r2SCAN+rVV10 with HSE06 band edges predicts that H vacancy in C16H10Cl4O6Zn (space group P-1) (site 2i at 0.5 0.63 0.51) (remark: further charges may be stable) has a zero phonon line (electron capture at charge 0) of 2.15 eV, a relaxation energy (electron capture at charge 0) of 0.82 eV, a mean phonon energy (electron capture at charge 0) of 126 meV, a classical barrier to nonradiative capture (electron capture at charge 0) of 0.54 eV, an emission peak if radiative (electron capture at charge 0) of 1.33 eV and an emission width at 300 K (electron capture at charge 0) of 0.76 eV.
DD-RSH-CAM predicts that copper incorporated on the carbon sublattice (CuC) in Si2(CN2)N2 (space group Aea2, #41) has a zero phonon line (hole capture at charge -1) of 3.85 eV, a mean phonon energy (hole capture at charge -1) of 60 meV and an emission width at 300 K (hole capture at charge -1) of 0.83 eV.
r2SCAN+rVV10 with HSE06 band edges gives magnesium incorporated on the copper sublattice (MgCu) in sulvanite-type copper tantalum telluride (remark: further charges may be stable) a zero phonon line (hole capture at charge 0) of 1.21 eV, a relaxation energy (hole capture at charge 0) of 0.04 eV, an emission peak if radiative (hole capture at charge 0) of 1.17 eV and an emission width at 300 K (hole capture at charge 0) of 0.10 eV.
r2SCAN with HSE06 band edges predicts that interstitial aluminum (Al_i) in GaAl3P4 (space group P-43m, #215) (remark: further charges may be stable) has a zero phonon line (electron capture at charge +3) of 1.25 eV, a relaxation energy (electron capture at charge +3) of 0.08 eV, an emission peak if radiative (electron capture at charge +3) of 1.17 eV and an emission width at 300 K (electron capture at charge +3) of 0.15 eV.
r2SCAN with HSE06 band edges gives Ta vacancy in Ta2Pd3Se8 (space group Pbam) a zero phonon line (electron capture at charge +1) of 0.68 eV, a relaxation energy (electron capture at charge +1) of 0.09 eV, an emission peak if radiative (electron capture at charge +1) of 0.59 eV and an emission width at 300 K (electron capture at charge +1) of 0.16 eV.
r2SCAN with HSE06 band edges predicts that sulfur incorporated on the fluorine sublattice (SF) in BiB2O4F (space group P3_2, #145) has a zero phonon line (electron capture at charge 0) of 3.58 eV, a relaxation energy (electron capture at charge 0) of 0.95 eV, a mean phonon energy (electron capture at charge 0) of 64 meV, a lower bound on the Huang Rhys factor (electron capture at charge 0) of 15.0, a classical barrier to nonradiative capture (electron capture at charge 0) of 1.82 eV and an emission peak if radiative (electron capture at charge 0) of 2.63 eV.
r2SCAN with HSE06 band edges predicts that interstitial boron (B_i) in alpha-quartz-type boron arsenate has a zero phonon line (electron capture at charge +3) of 3.76 eV, a relaxation energy (electron capture at charge +3) of 1.87 eV, a mean phonon energy (electron capture at charge +3) of 47 meV, a lower bound on the Huang Rhys factor (electron capture at charge +3) of 40.0, a classical barrier to nonradiative capture (electron capture at charge +3) of 0.47 eV and an emission peak if radiative (electron capture at charge +3) of 1.88 eV.
r2SCAN with HSE06 band edges gives Li on Ca's site in CaSi2O5 (space group P-1) (site 2i at 0.11 0.53 0.21) (remark: further charges may be stable) a zero phonon line (electron capture at charge 0) of 5.35 eV, a relaxation energy (electron capture at charge 0) of 1.36 eV, a mean phonon energy (electron capture at charge 0) of 79 meV, a lower bound on the Huang Rhys factor (electron capture at charge 0) of 17.3, a classical barrier to nonradiative capture (electron capture at charge 0) of 2.92 eV and an emission peak if radiative (electron capture at charge 0) of 3.99 eV.